First-principles data

Formula	Symmetry	Functional	Mass of Th per volume by the RPA [g/cm³]
Th2C2Se	C2/c	derived from the RPA on the volume (on r2SCAN's orbitals)	7.79